Within MVS, SrMg2InGe (I4mm) is found to have an average DOS within approximately ±0.2 eV of the Fermi level of 0.200 states/eV per atom.
Within DFT-r2SCAN, ZnTi3V2N6 (Pc) is found to have a V/N of 9.7 Å^3/atom.
Within DFT-r2SCAN, TiTa2C2 (C2/c) is found to have a C_abs/V of a small sphere in water (400–700 nm) of 15 μm²/μm³ and a C_abs/V of a small sphere in water (700–1350 nm) of 5.6 μm²/μm³.
Ca2LuSbO6 (R-3) was studied in DFT-r2SCAN, where its energy offset between the first and second valence bands equals 0.11 eV.